First-principles data

Ca2Ir2Al (space group C2/c) was studied in r2SCAN, where its Im ε_inter at ħω = 3 eV equals 13 and its Im ε_inter at ħω = 5 eV equals 5.4.

KHg2O2I (space group P6222) was studied in r2SCAN+rVV10, where its formation energy from the elements equals -0.87 eV per atom.

Within r2SCAN+rVV10, ZnO(11−20) (wurtzite type) with a NiAl(110) overlayer is found to have an interface distance d_int of 1.99 Å.

An As_N center in Ba2PdCuN (space group P4/mmm) (1 in 6) was studied in SCAN+rVV10 (remark: doubtful: it includes the strain energy of another functional's geometry), where its ΔE_sub equals 0.65 eV.

Al2GeTe (space group I-42d) was studied in HSEsol, where its formation energy from the elements equals -0.26 eV per atom.

Within HSE06, the (H_i + W_Hf) complex in ordered Hf0.5Zr0.5O2 (space group Pc) (an ordered alloy) (remark: some electrons of W_Hf–H_i(-5) may be the host's own; W_Hf–H_i(-5) may not be converged; the host may rearrange around W_Hf–H_i(-5); shallow levels aren't counted) is found to have a q_min (most negative stable charge) of -5 e.

KCaMoCl6 (space group P-31c) was studied in r2SCAN+U+rVV10 shifted to the HSE06 gap, where its ordinary index no at 589 nm (E ⊥ c) equals 1.79 and its real part of the refractive index for E ∥ c at 589 nm equals 1.76.

Within SCAN+rVV10, LaIrGe (space group I41md) is found to have a calculated band gap of 0.00 eV. In experiments on LaIrGe (I41md), the band gap is 0 eV (tI12 (LaPtSi), a metal, no gap).